Computed values

| compound | symmetry | system | functional | remark | binding energy (positive if they attract) (Ca_Zr(0) + Y_Zr(-1) → Ca_Zr–Y_Zr(-1)) [eV] |
|---|---|---|---|---|---|
| monoclinic ZrO2 | P2_1/c, #14 | Ca-Y pair (Ca_Zr–Y_Zr) | r2SCAN | the host may rearrange around Ca_Zr–Y_Zr(-1); the host may rearrange around Ca_Zr(0) | 0.42 |